Calculated properties

compound  space group  theory  result
HgVO3  P-1, No. 2  PET-MAD-S 1.6+D3(BJ) (machine-learned potential)  volume of the conventional unit cell (Z = 2) 141.3 Å³
YIn2GaO6  P-6m2, No. 187  MACE-MPA-0 (machine-learned potential)  volume of the conventional unit cell 136.4 Å³; number of formula units Z 1
NaFeO3  R-3, No. 148  DFT (r2SCAN)  volume of the conventional unit cell (hexagonal axes, Z = 6) 326.7 Å³
Ti2ZrS6  P-3m1, No. 164  r2SCAN+D3(BJ)  volume of the conventional unit cell 182.4 Å³; number of formula units Z 1; volume per atom 20.26 Å³
Y2Ru3Ir  R-3m, No. 166  DFT (r2SCAN)  volume of the conventional unit cell (hexagonal axes, Z = 3) 318.4 Å³
Zr2NbRuN4  Pmm2  hybrid DFT (HSE06)  volume of the conventional unit cell (8 atoms) 91.78 Å³; volume per atom 11.47 Å³
rocksalt LiCl  Fm-3m, No. 225  DFT (r2SCAN)  volume of the conventional unit cell 133.6 Å³; number of atoms in the cell 8; volume per atom 16.70 Å³
Rb2LiInH6  Fm-3m, No. 225  MACE-MPA-0 (machine-learned potential)  volume of the conventional unit cell 596.0 Å³; number of formula units Z 4